DFT results

With PBEsol+DMFT, we obtain for V5S4 (space group I4/m) a Sommerfeld coefficient γ of 18.927 mJ/(mol K²).

With PBEsol+DMFT, we obtain for BaFePtP2 (space group F222) (-1.5% uniaxial strain along [110]) a Sommerfeld coefficient γ of 24.255 mJ/(mol K²).

Calculations on Zn2Cu3NiSe8 (space group Imm2) with PBEsol+DMFT yield a Sommerfeld coefficient γ of 24.74 mJ/(mol K²).

With PBEsol+DMFT, we obtain for a Co2CuNi(11-20) slab (space group P3m1) (3.7 Å thick) a Sommerfeld coefficient γ of 121.72 mJ/(mol K²).

With PBEsol+DMFT, we obtain for RhAgCu5Al (space group Pmm2) (+1.12% shear strain between [010] and [001]) a Sommerfeld coefficient γ of 7.888 mJ/(mol K²).

With PBEsol+DMFT, we obtain for Mo3In (space group Pm-3n) a Sommerfeld coefficient γ of 5.788 mJ/(mol K²).

With PBEsol+DMFT, we obtain for AlC2TiW2 (space group P6_3/mmc) (-1.5% (0001) biaxial strain) a Sommerfeld coefficient γ of 6.348 mJ/(mol K²).

With PBEsol+DMFT, we obtain for As2Ni5Sn (space group Immm) a Sommerfeld coefficient γ of 16.504 mJ/(mol K²).

With PBEsol+DMFT, we obtain for PdSnY2 (space group Amm2) a Sommerfeld coefficient γ of 5.628 mJ/(mol K²).

Calculations on Mo3S8V (space group P-6m2) (-0.75% (0001) biaxial strain) with PBEsol+DMFT yield a Sommerfeld coefficient γ of 11.74 mJ/(mol K²).

Calculations on a (0001) film of TiCo3 (about 8 Å thick, with Pt for the outermost Ti) with PBEsol+DMFT yield a Sommerfeld coefficient γ of 36.220 mJ/(mol K²).

Calculations on Fe8Hf3V (space group R3m) with PBEsol+DMFT yield a Sommerfeld coefficient γ of 138.2 mJ/(mol K²).